r2SCAN with HSE06 band edges predicts that the point defect O_i in cristobalite-like boron phosphate (remark: further charges may be stable) has a zero-phonon line (ZPL) for hole capture at q = -1 of 4.81 eV, a reorganization energy for hole capture by the q = -1 defect of 2.62 eV, a peak emission energy Eem for hole capture at charge -1 (if radiative) of 2.18 eV and a photoluminescence linewidth at 300 K for recombination of a valence-band hole with the defect in charge state -1 of 1.02 eV. r²SCAN gives a Ni2Fe(001) slab [C2/m] (a half layer of Ni termination above Fe) a sphere-integrated magnetisation of the outermost nickel atoms of 0.83 μ_B and a sphere-integrated magnetisation of the outermost iron atoms of 3.25 μ_B. r²SCAN gives FeMn [Imma] a reflectance at 450 nm of 54 %, a reflectance at 550 nm of 55 %, a reflectance at 633 nm of 61 % and a reflectance at 650 nm of 63 %. HSEsol gives pyrite-type CdSe2 a calculated min. direct gap of 1.66 eV, a density ρ of 6.26 g cm⁻³ and an energy relative to the most stable decomposition products of 41 meV per atom. r2SCANh predicts that CdCu4Pd15 [P4/mmm] has an average volume per atom of 14 Å3/atom. PBEsol predicts that ScSbO4 [C2/m] has a Debye temperature from elastic wave velocities of 463.4 K. r²SCAN predicts that MoCrAl [I4mm] has an occupation n_4d per Mo atom of 5.4, a band center ε_4d − EF of occupied Mo states of -2.52 eV, an occupation n_3d per Cr atom of 5.1, a band center ε_3d − EF of occupied Cr states of -2.24 eV, an occupation n_3p per Al atom of 2.2 and a band center ε_3p − EF of occupied Al states of -3.41 eV. r2SCAN and r2SCAN+rVV10 predicts that SnAg2CaS4 [I-42m] (remark: signs depend on the cell's orientation) has an electronic contribution to the electro-optic coefficient r41 of 1.85 pm/V and an electronic contribution to the electro-optic coefficient r63 of 1.86 pm/V. r2SCAN+rVV10 with HSE06 band edges gives a film of tetragonal ZrO2(001) on orthorhombic SiS2(010) a ΔEv (film relative to the substrate) of -1.86 eV and a ΔEc (film relative to the substrate) of -0.05 eV. r²SCAN gives Ga2Mg2La [I4/mmm] an avg. Bader vol. (La) of 25.4 Å³, an avg. Bader vol. (Mg) of 7.9 Å³ and an avg. Bader vol. (Ga) of 36.6 Å³. r²SCAN predicts that Ca5N2S2 [C2/m] has an average on-site IFC (Ca) of 107 N/m, an average on-site IFC (N) of 115 N/m and an average on-site IFC (S) of 93 N/m. r²SCAN gives Ca3Si2O6(OH)2·2H2O [Cc] a refractive index n for polarisation along θ = 66° from z, φ = 0° from x of 1.635, a nb of 1.639 and a refractive index n for polarisation along θ = 24° from z, φ = 180° from x of 1.652. When it is measured, the refractive index is 1.62 (afwillite, powder, mean index). r2SCAN+rVV10 predicts that a film of orthorhombic NiSi(011) on orthorhombic Cu2HgSiS4(110) (remark: this method failed a lab check: work of separation) has an ideal work of separation of 1.34 J/m². HSE06 gives the point defect Ru_Al in α-alumina [R-3c] (remark: further charges may be stable) a charge-state transition level (-1/-3) referenced to the VBM of 8.04 eV and a charge-state transition level (-1/-3) under the CBM of 0.06 eV. r2SCAN+rVV10 gives SmNaSe2 [R-3m] an E_form of -2.0 eV/atom. HSE06 predicts that Pt3Au5 [P4/mmm] has a wavenumber of the lowest-lying optical phonon at the Brillouin zone centre (negative if imaginary) of 29.84 cm-1. r²SCAN predicts that the point defect Mg_Al (site 3 of 3) in Al3Ga5N6P2 [Cm] (1 out of 6) has a lattice parameter along the a axis of 12.57 Å, a length of lattice vector b of 3.279 Å, a c of 11.66 Å, a mean distance between the dopant and its 3 nearest neighbours of 2.081 Å and a change in average atomic volume of 0.566 %. r²SCAN predicts that Pd8Sb [I4/mmm] has a density ρ of 11.65 g cm⁻³, an energy relative to the most stable decomposition products of 1 meV per atom, a cohesive energy Ec of 4.14 eV/atom and an electronic DOS g(EF) of 0.99 per eV per atom. r2SCAN+U+rVV10 predicts that Ga2MnBr2Cl6 [C2/m] has a net magnetic moment μ of 0.0 Bohr magnetons per atom. r²SCAN gives InCu3Y2 [Fmmm] an ε′(633 nm) of -11 and an absorptive part ε2 of the complex permittivity for 633 nm light of 9.1. PBEsol gives ZnCuHf [P-6m2] a bulk resistivity at room temperature of 33 uOhm cm. r2SCAN, intrinsic part, bands filled at 300 K gives Pb2Pd3Te [Cmcm] a r²SCAN intrinsic SHC for a spin current polarized along its flow direction of 461 ħ/e S/cm and a σSH (r2SCAN) of 315 ħ/e S/cm. r2SCAN with HSE06 band edges predicts that Li on Zn's site in ZnGaON [Pca21] (remark: further charges may be stable) has a number of singly occupied orbitals in the 0 charge state of 1 and a number of singly occupied orbitals in the -1 charge state of 0.00. SOGGA predicts that a GaMg2Ge(010) slab [P2_1/m] (7.9 Å thick) has a work function of 4.1 eV. r2SCAN+rVV10 predicts that Li3CmTe3 [R-3] has an occupied Te 5p band centre relative to the VBM of -1.60 eV. r2SCAN+D4 gives AlIn3PAs3 [R3m] (-1.5% uniaxial deformation along [1-100]) a strain energy per atom of 1.654 meV per atom and a tension-positive uniaxial stress of -1.346 GPa. PBEsol+DMFT gives NiMgO2 [Pmmm] a calculated bandgap of 4.6 eV. r²SCAN predicts that MgLaGe [Pnma] has a resistivity × MFP, worst axis of 44.2 ×10⁻¹⁶ Ω m² and a spin polarization of the current of 17 %. r2SCAN+U+rVV10 predicts that Mn2Tl3Cl2F5 [I4/mmm] has an average volume per atom of 19 Å3/atom. r²SCAN gives Ga4Zn3Ba [P4/mmm] a spectral width of the hyperbolic regime of 0.00 eV and a mean interband ε″ (800–2500 nm) of 43. PBEsol gives RuLa [P6_3/mmc] a C33 of 230.0 GPa, a C44 of 17.90 GPa, a Drude plasma energy ħω_p averaged over directions of 5.058 eV, a free-carrier plasma energy in the ab plane of 3.254 eV, an intraband plasma frequency ωp (E ∥ c) of 7.455 eV and a (ρλ)_avg over directions of 14.35 10⁻¹⁶ Ω m². r2SCAN+rVV10 gives a film of cubic LiBr(100) on tetragonal Bi2O2Se(101) an ideal work of separation of 0.346 J/m², a shortest interatomic distance across the interface of 1.85 Å and an interface dipole Δ of 0.663 eV.